First-principles data

Crystal & Symmetry & Theory & Result \\
\hline
intermetallic TiTaWAl & P4mm & rSCAN & unit cell volume 65.70 Å³; number of atoms in the cell 4; volume per atom 16.42 Å³ \\
Nb$_{3}$Sb$_{2}$Te$_{5}$ & Pm$\bar{3}$m & r²SCANh & volume of the unit cell (40 atoms) 960.4 Å³; volume per atom 24.01 Å³ \\
BaTiN2 & P4/nmm & r²SCAN & volume of the conventional unit cell (8 atoms) 127.7 Å³; volume per atom 15.96 Å³ \\
CuSiO$_{3}$·H$_{2}$O & R$\bar{3}$ & optB88-vdW & unit cell volume (hexagonal axes) 1459 Å³; number of formula units Z 18 \\
La2ScRuO6 & Fm-3m & GGA-PBEsol & volume of the unit cell 499.1 Å³; number of atoms in the cell 40 \\
barium tantalum oxide (BaTa$_{2}$O$_{6}$) & Pbam & HSE & unit cell volume (18 atoms) 249.5 Å³ \\
hafnium zirconium titanium telluride (HfZrTiTe$_{6}$) & P3m1 & optPBE-vdW & cell volume V (Z = 1) 275.4 Å³ \\
lutetium beryllium oxide (Lu$_{2}$BeO$_{4}$) & Pnma & r²SCAN & unit cell volume 345.2 Å³; number of formula units Z 4 \\
actinium cobalt osmium oxide (AcCoOsO$_{6}$) & P312 & r²SCAN+U & unit-cell volume (9 atoms) 119.7 Å³; volume per atom 13.30 Å³ \\
ordered In$_{0.5}$Ga$_{0.5}$Se & Pm & CHGNet 0.3.0+D3(BJ) (machine-learned potential) & volume of the conventional unit cell 207.8 Å³; number of atoms in the cell 8 \\
In$_{5}$P$_{2}$As$_{2}$Sb & Imm2 & PBE+D3(BJ) & unit-cell volume 574.9 Å³; number of atoms in the cell 20 \\
tungsten manganese boride (WMn$_{2}$B$_{4}$) & Immm & r²SCAN & cell volume V (Z = 2) 119.4 Å³ \\
hafnium tin oxide (HfSnO$_{4}$) & P4/mmm & GGA-PBE & cell volume (Z = 1) 67.63 Å³; volume per atom 11.27 Å³ \\
Mg6NiFeO8 & P4/mmm & r²SCAN+U & cell volume V 150.2 Å³; number of formula units Z 1 \\
calcium tin selenide (CaSnSe$_{2}$) & P4/mmm & OFR2 & conventional cell volume (Z = 1) 103.9 Å³ \\
Ge$_{5}$Te$_{6}$ & R$\bar{3}$m & r²SCAN+rVV10 & conventional cell volume (hexagonal axes, Z = 3) 891.3 Å³ \\
InBSb$_{2}$ & R3m & r²SCAN & unit cell volume (hexagonal axes) 315.4 Å³; number of atoms in the cell 12; volume per atom 26.29 Å³ \\
Ru$_{2}$Rh$_{4}$CoPtAl$_{8}$ & I4mm & GGA-PBEsol & conventional cell volume (Z = 2) 417.9 Å³; volume per atom 13.06 Å³ \\
PF$_{3}$·2HF & P1 & r²SCAN+rVV10 & unit cell volume 98.56 Å³; number of formula units Z 1; volume per atom 12.32 Å³ \\
intermetallic CoCu$_{3}$Al$_{3}$ & R3m & r²SCAN & unit cell volume (hexagonal axes, 21 atoms) 266.6 Å³ \\
strontium rhodium bismuth antimonide (Sr$_{2}$Rh$_{4}$Bi$_{3}$Sb) & P$\bar{4}$m2 & r²SCAN & unit cell volume 236.5 Å³; number of formula units Z 1 \\
magnesium chloride (MgCl$_{2}$) & P4$_{2}$/mnm & MACE-MPA-0 (machine-learned potential) & cell volume (6 atoms) 134.9 Å³ \\
Lu2NpSc2Pt5 & Cmcm & r²SCAN & cell volume V 812.8 Å³; number of atoms in the cell 40; volume per atom 20.32 Å³ \\
Zr3SiO8 & I-42m & PBE0 & unit cell volume 255.4 Å³; number of atoms in the cell 24 \\